BaO (P4/nmm) | HSE06 | calculated electronic band gap: 4.82 eV [observed: BaO (Fm-3m): band gap 4.2 eV (single crystal)]
HfBe₂H₂ (P6/mmm, hexagonal) | rev-vdW-DF2 | ΔE_f: -0.25 eV/atom